First-principles data

LDA run on orthorhombic Cs2Pb2Cl3I3 (space group Pmmm) finished: unit cell volume = 398.4 Å³, number of formula units Z = 1
r2SCAN run on tetragonal MgZr4N5 (space group I4/m) finished: unit cell volume = 235.1 Å³, number of formula units Z = 2
PBEsol run on tetragonal Sc2ZrGaN (space group P4/mmm) finished: unit cell volume (Z = 1) = 82.32 Å³
MACE-MPA-0 (machine-learned potential) run on monoclinic Sc3Se2S2 (space group C2/m) finished: unit cell volume = 298.7 Å³, number of atoms in the cell = 14
r2SCAN run on orthorhombic ZrNiAg2 (space group Cmcm) finished: unit cell volume = 272.3 Å³, number of formula units Z = 4
optB88-vdW run on orthorhombic TaNbC2 (space group Pmm2) finished: unit cell volume = 93.55 Å³, number of formula units Z = 2
PET-OMat-S (machine-learned potential) run on Sn3Si7 (space group R3m) finished: unit cell volume (hexagonal axes, 30 atoms) = 741.2 Å³
TM run on WC-type molybdenum monocarbide finished: unit cell volume = 20.57 Å³, number of formula units Z = 1
MACE-MPA-0 (machine-learned potential) run on tetragonal B4CO4 (space group I-4) finished: unit cell volume (18 atoms) = 125.8 Å³
r2SCAN run on tetragonal Be2BPN4 (space group I-4) finished: unit cell volume = 115.5 Å³, number of atoms in the cell = 16, volume per atom = 7.220 Å³
r2SCAN run on orthorhombic indium vanadate finished: unit cell volume = 325.4 Å³, number of formula units Z = 4
r²SCAN+rVV10 run on 2H-WTe2 (space group P63/mmc) finished: unit cell volume = 154.4 Å³, number of formula units Z = 2
r2SCAN run on RaBPO5 (space group P3221) finished: unit cell volume (24 atoms) = 324.7 Å³, volume per atom = 13.53 Å³
PBEsol run on B2 RuTi finished: unit cell volume (2 atoms) = 28.28 Å³
r2SCAN run on tetragonal RbFe2F6 (space group I4_1) finished: unit cell volume = 558.7 Å³, number of formula units Z = 4
PBEsol run on orthorhombic TiMo2NbC4 (space group Pmm2) finished: unit cell volume = 82.22 Å³, number of formula units Z = 1, volume per atom = 10.28 Å³
r2SCAN run on cubic VFe3Co4 (space group Im-3m) finished: unit cell volume (Z = 2) = 185.4 Å³, volume per atom = 11.59 Å³
r2SCAN run on monoclinic Ba3Mg4Hg2Bi6 (space group C2/m) finished: unit cell volume = 1037 Å³, number of atoms in the cell = 30, volume per atom = 34.56 Å³
r²SCAN+U+rVV10 run on rhombohedral NiSc2SbO6 (space group R-3) finished: unit cell volume (hexagonal axes, Z = 12) = 1482 Å³
r²SCAN+rVV10 run on tetragonal TeSe (space group P4/nmm) finished: unit cell volume = 118.0 Å³, number of atoms in the cell = 4, volume per atom = 29.50 Å³
MACE-MPA-0 (machine-learned potential) run on monoclinic Co5IrCu2Al6 (space group Pm) finished: unit cell volume (14 atoms) = 183.6 Å³
PBEsol run on orthorhombic V8Al (space group Immm) (remark: doubtful: it relaxed to a cell whose proportions differ from the given one's by over 8%) finished: unit cell volume (Z = 2) = 240.1 Å³
LDA run on PbSnO2 (space group P4mm) finished: unit cell volume = 70.17 Å³, number of atoms in the cell = 4, volume per atom = 17.54 Å³
r2SCAN run on Y7Au3 (space group P63mc) finished: unit cell volume (20 atoms) = 564.6 Å³
r2SCAN run on rhombohedral AlSiSe (space group R-3m) finished: unit cell volume (hexagonal axes) = 434.3 Å³, number of formula units Z = 6
PET-OMAD-S (machine-learned potential) run on YNbSi4 (space group Amm2) finished: unit cell volume (Z = 2) = 201.4 Å³, volume per atom = 16.78 Å³
r2SCAN run on tetragonal Al8Se (space group I4/mmm) finished: unit cell volume (Z = 2) = 302.9 Å³
r²SCAN+rVV10 run on NaAlGeSe3 (space group P21/m) finished: unit cell volume (12 atoms) = 274.9 Å³
MACE-MPA-0 (machine-learned potential) run on Ag7Cu2 (space group P-1) (remark: doubtful: it relaxed to a cell whose proportions differ from the given one's by over 8%) finished: unit cell volume = 151.3 Å³, number of formula units Z = 1
HSE06 run on Al2CrO5 (space group Cmcm) finished: unit cell volume = 312.6 Å³, number of atoms in the cell = 32
PBEsol run on cubic GaAl3N4 (space group P-43m) finished: unit cell volume = 85.57 Å³, number of formula units Z = 1
r2SCAN run on trigonal YTa2N2 (space group P-3m1) finished: unit cell volume = 67.65 Å³, number of formula units Z = 1, volume per atom = 13.53 Å³